First-principles data

We ran r2SCAN on monoclinic RbOH (P21/m, #11) and found that its shear modulus is 9.5 GPa, its Young's modulus is 24.6 GPa, its Poisson ratio is 0.30, its density is 3.38 g/cm³, its hydrostatic bulk modulus is 20.1 GPa and its universal anisotropy index is 2.5. In experiments on it, the density is 3.2 g/cm³ (298 K).
When monoclinic InLaSeS (Pm, #6) is calculated with HSE06, the mean distance from the In site to its 3 nearest neighbours is 2.692 Å.